DFT results

AgMg(CO3)2 [P-1]
functional: r2SCAN
C24: -4.5 GPa
C25: 1.2 GPa
C26: 4.6 GPa
C34: -12.8 GPa
C35: 3.1 GPa
C36: 3.0 GPa

HoSb2O4Cl [P4/mmm]
functional: revPBE0
magnetic moment: 0.50 μB per atom

MgTiO2 [P6_3/mmc]
functional: HSE06
magnetic moment: 0.00 μB per atom

Hf2ZrN4 [Cmcm], holes
functional: HSE06 + SOC
Seebeck coefficient (1e+18 cm⁻³ doping, 300 K): 532 uV/K
Seebeck coefficient (1e+19 cm⁻³ doping, 300 K): 336 uV/K
Seebeck coefficient (1e+20 cm⁻³ doping, 300 K): 157 uV/K
Seebeck coefficient (1e+21 cm⁻³ doping, 300 K): 42 uV/K

BaVO2H [P4/mmm]
functional: PBEsol
transverse wave speed cT in a polycrystalline solid: 3.705 km s⁻¹
elastic Debye temperature θD: 532.6 K

Fe2Co3 [C2/m]
functional: r2SCAN
average Bader charge of Fe: 0.16 e
average Bader charge of Co: -0.11 e

FeIr2 [Cmcm]
functional: r2SCAN + SOC
anisotropy constant K: 12.7 MJ/m³
magnetocrystalline anisotropy energy: 3.2 meV per magnetic atom

3R-ScCuO2, Pb substitutional on Sc (Pb_{Sc}), 1 in 13
functional: PBEsol
net magnetic moment of the simulation cell (spin only): 0.999 Bohr magnetons
largest local spin magnetic moment μ_spin: 0.122 Bohr magnetons

MgBi2 [Cmcm]
functional: r2SCAN+rVV10
width of the energy range where the principal components of Re ε differ in sign: 0.00 eV
average interband ε₂ between 800 and 2500 nm: 28

SrIr2GeAs [I4mm], 193Ir Mössbauer spectrum
functional: r2SCAN
isomer shift at Ir nuclei with respect to a metallic Ir absorber: -0.80 mm/s

La3Mg3PtIn2 [P-62m]
functional: r2SCAN
DOS(EF) (with SOC): 0.95 per eV per atom

CeBeSc2N4 [Cmcm]
functional: r2SCAN
Sc quadrupolar coupling magnitude: 2.34 MHz
highest nuclear quadrupole resonance frequency of scandium: 0.500 MHz

CoSeO4·5H2O [P-1]
functional: HSE06
calculated energy band gap: 4.47 eV

Mn3B2 [P4/mbm], at 6 GPa
functional: PBEsol
magnetic moment: 0.72 μB per atom

CuAlTe2(110) grown on InGaAs2(100) [zincblende (110)]
functional: r2SCAN+rVV10
ideal work of adhesion: 1.24 J/m2
smallest atom-to-atom distance between the two slabs: 2.33 Å
interface dipole: -0.05 eV

Li2ZnSnSe4 [Pc], electrons
functional: HSE06 + SOC
Seebeck coefficient (1e+18 cm⁻³ doping, 300 K): -345 uV/K
Seebeck coefficient (1e+19 cm⁻³ doping, 300 K): -165 uV/K
Seebeck coefficient (1e+20 cm⁻³ doping, 300 K): -87 uV/K
Seebeck coefficient (1e+21 cm⁻³ doping, 300 K): -49 uV/K